Calculated properties

formula	space group	case	method	remark	result
TeS₂	P2₁2₁2₁	(001) surface	r²SCAN+D4	-	surface ionization energy 5.5 eV
LuTiO₃	Pnma	-	r²SCAN+U	-	rms displacement at 298 K (Lu, a) 0.062 Å; rms displacement at 298 K (Lu, b) 0.079 Å; rms displacement at 298 K (Lu, c) 0.071 Å; rms displacement at 298 K (Ti, a) 0.059 Å; rms displacement at 298 K (Ti, b) 0.062 Å; rms displacement at 298 K (Ti, c) 0.060 Å
BiAlSe	P21/m	-	r²SCAN+rVV10	without LO-TO splitting	top optical phonon 391 cm-1
Ba₃Al₂F₁₂	Pnnm	F self-interstitial (Fᵢ), at the allowed chemical potentials that minimize its formation energy	r²SCAN with HSE06 band edges	-	formation energy with Fermi level in mid gap -0.44 eV
C₁₅H₁₄Br₂O₄	P1̄	-	r²SCAN+rVV10	-	mean Bader charge (C) 0.27 e; mean Bader charge (H) 0.05 e; mean Bader charge (O) -1.15 e; mean Bader charge (Br) -0.10 e
Rb₄Mg₃H₁₀	Cmce	-	r2SCAN	-	rms displacement along one axis at 0 K (Rb) 0.054 Å; rms displacement along one axis at 0 K (Mg) 0.061 Å; rms displacement along one axis at 0 K (H) 0.154 Å
Ca₃Ag₂Au₄	C2/m	-	r2SCAN	-	elastic constant (C11) 78.7 GPa; elastic constant (C12) 72.7 GPa; elastic constant (C13) 45.8 GPa; elastic constant (C22) 116 GPa; elastic constant (C23) 58.3 GPa; elastic constant (C33) 81.1 GPa
Na2GeS3	P21/c	at 300 K	r2SCAN	-	median free path (heat carriers) 14 nm; median speed (heat carriers) 2.1 km/s; median lifetime (heat carriers) 6.2 ps
CsHBrF	Pm	-	r²SCAN+rVV10 shifted to the HSE06 gap	-	refractive index at long wavelengths 1.62; electronic permittivity 2.63; refractive index at 589 nm 1.64; birefringence at long wavelengths 0.074; birefringence at 589 nm 0.077; Abbe number 44
Rh₃Au	Cmmm	-	PET-OMAD-S (machine-learned potential)	-	lowest optical phonon at the zone centre (negative if imaginary) 89.29 cm⁻¹
GaSc₄InN₆	P3m1	-	HSE06	-	computed smallest direct gap 2.162 eV
zincblende MgTe	-	-	full matrix elements in PBEsol, on HSE06's bands	-	hole mobility from full matrix elements 38 cm²/(V s)
RbTlS₂	I4/mcm	-	r²SCAN+rVV10	-	electron mass (in the ab plane) 0.55 m_e; electron mass (along c) 0.26 m_e
Mo₂CrFe₃	R3̄m	-	r2SCAN	-	mean Bader basin volume (Mo) 15.6 Å³; mean Bader basin volume (Cr) 10.8 Å³; mean Bader basin volume (Fe) 11.7 Å³
AsTe	P-3m1	-	r²SCAN+rVV10	-	interband ε2 (0.5 eV) 37; interband ε2 (0.75 eV) 52; interband ε2 (1 eV) 68; interband ε2 (1.25 eV) 81; interband ε2 (1.5 eV) 83; interband ε2 (2 eV) 58
MnMo₂Se₄S₂	Cc	-	r²SCAN+rVV10 shifted to the HSE06 gap	-	computed onset above band gap 0.60 eV; onset of direct absorption at 10 per μm 1.91 eV; direct absorption at 589 nm 18 per μm; efficiency of an ideal solar cell 0.5 μm thick by direct absorption 11.5 %
GeNO₂	Pm	neutral Ge vacancy (VGe) (site 1 of 2), 32-atom simulation cell	evGW0@r²SCAN	-	computed gap between filled and empty levels 3.739 eV
LaGaOS₂	Pbcm	interstitial H atom (Hᵢ), at the allowed chemical potentials that minimize its formation energy	r²SCAN with HSE06 band edges	-	formation energy with Fermi level at valence band top (charge +1) 0.25 eV; formation energy with Fermi level at valence band top (charge 0) 2.88 eV; formation energy with Fermi level at valence band top (charge -1) 4.19 eV
HfTiGe4	Amm2	-	r2SCAN	-	states at the Fermi level 0.27 per eV per atom
infinite-layer CaCuO₂	-	-	r²SCAN+SOC	-	density of states within about 0.2 eV of the Fermi level 0.174 states/eV per atom
Sn₂P₂Se₆	P2₁/c	N at the Se position (NSe), Wyckoff 4e, x = 0.29, y = 0.7, z = 0.96	r²SCAN+rVV10 with HSE06 band edges	further charges may be stable	unpaired electrons (charge 0) 1; unpaired electrons (charge -1) 0.00
Ru₃Os	P6₃/mmc	-	PBEsol	-	shear modulus 234 GPa; Young's modulus 580 GPa
CuAuI₂	Pm	-	r²SCAN+rVV10 shifted to the HSE06 gap	-	computed onset above band gap 0.05 eV; onset of direct absorption at 10 per μm 2.87 eV; direct absorption at 589 nm 2.8 per μm; efficiency of an ideal solar cell 0.5 μm thick by direct absorption 25.5 %
YBiO₄	P2₁/c	-	r2SCAN	-	rms displacement at 298 K (O, a) 0.090 Å; rms displacement at 298 K (O, b) 0.086 Å; rms displacement at 298 K (O, c) 0.085 Å
ordered MgS₀.₅Se₀.₅	P4̄m2	lattice parameters set to Pt₂SSe values	HSE06	-	computed smallest direct gap 0.653 eV
SbSe2	C2/m	(11-2) surface, ending in SbSe2 over SbSe2	r²SCAN+rVV10	-	tensile surface stress averaged over directions -0.2 N/m
Hf6NiTe2	P-62m	-	r2SCAN	-	states at the Fermi level 0.44 per eV per atom
La2Ag3Al5	Ibam	-	r2SCAN	-	reflectance (450 nm) 52 %; reflectance (550 nm) 51 %; reflectance (633 nm) 51 %; reflectance (650 nm) 50 %
m-HfO₂	-	S–H defect pair (S_{O}–Hᵢ)	HSE06	a level of S_O–H_i may be missing	metastable transition level above valence band (+1/0) 5.35 eV; metastable transition level below conduction band (+1/0) 0.34 eV; metastable transition level above valence band (0/-1) 2.76 eV; metastable transition level below conduction band (0/-1) 2.93 eV
BeAlSiO₄(OH)	P2₁/c	-	r²SCANh	-	computed band gap 7.3 eV
rhombohedral NaNbO₃	R3c	300 K	r2SCAN	-	median free path (heat carriers) 7.7 nm; median speed (heat carriers) 3.1 km/s; median lifetime (heat carriers) 2.6 ps
PdAl₂	Fm3̄m	-	r2SCAN	-	phonon-limited resistivity at 300 K 6 μΩ cm